PdNaF$_3$ (P-1, no. 2) by Boltzmann equation in r²SCAN (remark: without scattering by spins) → κ$_L$ anisotropy (max/min) at 300 K from the r²SCAN phonon BTE 1.74, lowest principal lattice thermal conductivity at 300 K from the phonon Boltzmann equation with r2SCAN force constants 1.24 W m-1 K-1, mean phonon thermal conductivity at 300 K calculated with the r2SCAN functional 1.6 W m-1 K-1